The (111) surface of Sr6NbO8 in Fm-3m (ending in half a plane of Sr over O) was studied in r²SCAN, where its averaged surface energy E_surf equals 0.60 J/m^2 and its mean tensile surface stress averaged over in-plane directions equals 0.1 N/m.
Within r²SCAN, the (10-10) surface plane of YPd2Al in P6_3/mmc, No. 194 (terminated by 2 Al, with YPd2 beneath and, on the other side, YPd2-terminated, with YPd2 beneath) is found to have an averaged surface energy E_surf of 1.55 J/m^2 and a mean tensile surface stress averaged over in-plane directions of 0.7 N/m.
Within r²SCAN, the (10-11) surface plane of CuCrSe2 in R3m, No. 160 (Se-terminated, with Cu beneath and, on the other side, Se-terminated, with Cr beneath) is found to have an averaged surface energy E_surf of 0.60 J/m^2 and a mean tensile surface stress averaged over in-plane directions of 0.4 N/m.
Within r²SCAN, the (001) surface plane of FeCo6Al5 in Cmmm, No. 65 (terminated by 3 Al, with 3 Co beneath and, on the other side, terminated by 3 Co, with FeAl2 beneath) is found to have an averaged surface energy E_surf of 2.62 J/m^2 and a mean tensile surface stress averaged over in-plane directions of 2.8 N/m.
Within r²SCAN, the (100) surface plane of MgNbRu2 in P4/mmm, No. 123 (MgNb-terminated, with 2 Ru beneath and, on the other side, terminated by 2 Ru, with MgNb beneath) is found to have an averaged surface energy E_surf of 2.70 J/m^2 and a mean tensile surface stress averaged over in-plane directions of 0.7 N/m.
The (110) surface of Y4AuAl12 in Im-3m (ending in half a plane of Al over 2 Al and Y2Al2 and, on the other side, ending in half a plane of Al over Y2AuAl2) was studied in r²SCAN, where its averaged surface energy E_surf equals 1.30 J/m^2 and its mean tensile surface stress averaged over in-plane directions equals 1.1 N/m.
The (010) surface plane of CsEuBr3 in Pnma, No. 62 (CsBr-terminated, with Br beneath and, on the other side, Br-terminated, with Eu beneath) was studied in r2SCAN+rVV10, where its averaged surface energy E_surf equals 0.28 J/m^2 and its mean tensile surface stress averaged over in-plane directions equals 0.2 N/m.
Within r2SCAN+rVV10, the (001) surface plane of BaBi2 in P2_1/m, No. 11 (Bi-terminated, with Bi beneath and, on the other side, Ba-terminated, with Bi beneath) is found to have an averaged surface energy E_surf of 0.78 J/m^2 and a mean tensile surface stress averaged over in-plane directions of -0.1 N/m.
Within r²SCAN, the (100) surface plane of Sr2Rh4Sn3Sb in P-4m2, No. 115 (SrRh2SnSb-terminated, with SrRh2Sn2 beneath and, on the other side, SrRh2Sn2-terminated, with SrRh2SnSb beneath) is found to have an averaged surface energy E_surf of 0.99 J/m^2 and a mean tensile surface stress averaged over in-plane directions of 1.4 N/m.
The (101) surface plane of La2Rh3IrGe4 in P-4m2, No. 115 (terminated by 2 La, with RhIr beneath and, on the other side, terminated by 2 Rh, with 2 Ge beneath) was studied in r²SCAN, where its averaged surface energy E_surf equals 1.49 J/m^2 and its mean tensile surface stress averaged over in-plane directions equals 1.2 N/m.
Within r²SCAN, the (301) surface of Ag2CdGeO4 in I-4 (ending in half a plane of O over O and Cd and, on the other side, ending in O over Ag, half a plane of O and Ag) is found to have an averaged surface energy E_surf of 0.66 J/m^2 and a mean tensile surface stress averaged over in-plane directions of 0.6 N/m.
The (10-10) surface of Ca2PdGe3 in P6/mmm (ending in 2 Ca over PdGe and, on the other side, ending in PdGe over 2 Ge) was studied in r²SCAN, where its averaged surface energy E_surf equals 1.31 J/m^2 and its mean tensile surface stress averaged over in-plane directions equals 0.4 N/m.
Within r2SCAN+rVV10, the (0001) surface plane of mitrofanovite Pt3Te4 (Te-terminated, with Pt beneath) is found to have an averaged surface energy E_surf of 0.32 J/m^2, a cleavage energy per unit area of 39.7 meV Å⁻² and a mean tensile surface stress averaged over in-plane directions of 0.6 N/m.
Within r2SCAN+rVV10, the (001) surface of Cu2HgSnTe2S2 in C2 (ending in Hg over Te and, on the other side, ending in Te over Cu) is found to have an averaged surface energy E_surf of 0.59 J/m^2 and a mean tensile surface stress averaged over in-plane directions of 1.1 N/m.
The (001) surface plane of Sc3Ni4Si4 in Immm, No. 71 (Sc-terminated, with 2 Ni beneath and, on the other side, ScSi2-terminated, with Sc beneath) was studied in r²SCAN, where its averaged surface energy E_surf equals 1.77 J/m^2 and its mean tensile surface stress averaged over in-plane directions equals 1.7 N/m.
The (101) surface of Hf4FeCo in I422 (ending in Hf over Fe and, on the other side, ending in Hf over Co) was studied in r²SCAN, where its averaged surface energy E_surf equals 2.06 J/m^2 and its mean tensile surface stress averaged over in-plane directions equals 1.6 N/m.